First-principles data

SrBi2Ta2O9 [Aea2, #41], (010)-oriented surface, terminated by a half layer of O over Ta, from the bulk band edges by r²SCAN -> surface ionization potential (IP) 8.8 eV
Y5Ir2O12 [C2/m, #12], (100)-oriented surface, terminated by 2 Y over 2 O, from the bulk band edges by r²SCAN -> surface ionization potential (IP) 2.8 eV
BeSnAsP [I212121], (110) surface, ending in As over BeSn, from the bulk band edges by r²SCAN -> surface ionization potential (IP) 5.2 eV
BaInNbO5 [C2/c, #15], (100)-oriented surface, terminated by O over O and BaInNbO, from the bulk band edges by r²SCAN -> surface ionization potential (IP) 6.2 eV
HfTe, (11-20) surface slab, thickness: approx. 7 Å by optB86b-vdW -> ionization potential (IP) 3.9 eV
Cd2GeAs4 [Pnma, #62], (100)-oriented surface, terminated by As over Cd2As, from the bulk band edges by HSE06 -> surface ionization potential (IP) 5.0 eV
Rb3BP2 [C2/c, #15], (11-1)-oriented surface, terminated by Rb over P, from the bulk band edges by r2SCAN+rVV10 -> surface ionization potential (IP) 3.0 eV
In4Sn3O12 [P1, #1], (01-1)-oriented surface, terminated by 2 O over O, 2 O and InO, from the bulk band edges by r²SCAN -> surface ionization potential (IP) 7.4 eV